DFT results

- KBa2Ta3O10 [P4/mmm, tetragonal]: DFT-r2SCAN unit cell volume (16 atoms) 244.3 Å³
- RbMo2O6 [Cmmm]: DFT-r2SCAN conventional cell volume (Z = 2) 261.4 Å³
- Cd3SSe2 [Imm2, orthorhombic]: Stillinger-Weber (force field) unit cell volume 320.4 Å³, number of atoms in the cell 12, volume per atom 26.70 Å³
- GaB2AsSb2 [P3m1, trigonal]: DFT-PBE conventional cell volume 121.2 Å³, number of formula units Z 1
- lanthanum(III) iodide [Fddd, orthorhombic]: DFT-r2SCAN unit cell volume (Z = 16) 3370 Å³, volume per atom 52.65 Å³
- IrCo3Ni [Imm2]: DFT-PBEsol unit cell volume (10 atoms) 111.6 Å³, volume per atom 11.16 Å³
- RuO4 [C2/c]: r2SCAN+rVV10 volume of the conventional unit cell (Z = 4) 283.6 Å³
- CsLaAlAsTe2 [Cmcm, orthorhombic]: DFT-PBE conventional cell volume 891.8 Å³, number of formula units Z 4
- La2CaSnO6 [R-3, rhombohedral]: PET-OMAD-S (machine-learned potential) volume of the unit cell (hexagonal axes) 436.7 Å³, number of formula units Z 3, volume per atom 14.56 Å³
- CsCl-type YMg: DFT-HSE06 cell volume V 55.52 Å³, number of atoms in the cell 2
- GeHf2N4 [P21/m, monoclinic]: DFT-PBE volume of the conventional unit cell (14 atoms) 209.1 Å³
- Nb4Al3 [P6/mmm, hexagonal]: DFT-HSE06 volume of the unit cell (7 atoms) 115.5 Å³, volume per atom 16.51 Å³
- In6Ga2Bi [C2/m, monoclinic]: PET-OMAD-S (machine-learned potential) unit-cell volume (18 atoms) 444.9 Å³
- Y5GaSiS3 [Cm]: DFT-r2SCAN unit cell volume 459.0 Å³, number of atoms in the cell 20, volume per atom 22.95 Å³
- indium gallium zinc oxide [R3m, rhombohedral]: PET-OMAD-S+D3(BJ) (machine-learned potential) conventional cell volume (hexagonal axes, Z = 3) 241.8 Å³
- KVSe2 [P63/mmc]: DFT-PBEsol unit-cell volume (Z = 2) 165.9 Å³
- Pd6Ge2Te [P-62c, hexagonal]: r2SCAN+rVV10 cell volume 286.0 Å³, number of formula units Z 2
- KCu2F5 [Imma, orthorhombic]: r2SCAN+U conventional cell volume (Z = 4) 452.5 Å³
- Au2InAg2Sb [P-4m2]: PET-OMAD-S (machine-learned potential) unit-cell volume 131.0 Å³, number of formula units Z 1, volume per atom 21.83 Å³
- Zr3Ru2NiGa3 [P-62m]: DFT-r2SCAN unit-cell volume 147.8 Å³, number of atoms in the cell 9
- TiReSn2S8 [C2/m, monoclinic]: r2SCAN+D3(BJ) unit cell volume (24 atoms) 517.2 Å³
- In2NSb [P3m1, trigonal]: DFT-PBE volume of the unit cell 97.52 Å³, number of atoms in the cell 4
- MnPo2O6 [P21/c]: r2SCAN+U volume of the unit cell 250.9 Å³, number of formula units Z 2, volume per atom 13.94 Å³
- Mg3BeO4 [Cm, monoclinic]: MS0 unit-cell volume 167.6 Å³, number of atoms in the cell 16
- NiCoPd [I4mm]: MACE-MPA-0 (machine-learned potential) cell volume (Z = 2) 75.48 Å³
- CaAgAs [F-43m, cubic]: r2SCAN+D3(BJ) volume of the conventional unit cell 272.6 Å³, number of formula units Z 4
- BaPdAu [P-6m2, hexagonal]: DFT-r2SCAN volume of the unit cell (3 atoms) 81.87 Å³, volume per atom 27.29 Å³
- strontium titanium trioxide [R-3, rhombohedral]: r2SCANh volume of the unit cell (hexagonal axes, Z = 6) 393.9 Å³
- Cd8S2O3SeTe2 [Pmm2]: DFT-r2SCAN unit cell volume (Z = 1) 381.2 Å³
- LaPd5 [P6/mmm, hexagonal]: DFT-r2SCAN unit cell volume 110.5 Å³, number of formula units Z 1
- LiMg3Zn6Al2 [R3m, rhombohedral]: DFT-HSE06 volume of the conventional unit cell (hexagonal axes, 36 atoms) 612.7 Å³
- ZnAlGe2Te5 [P3m1]: r2SCAN+rVV10 cell volume 263.2 Å³, number of formula units Z 1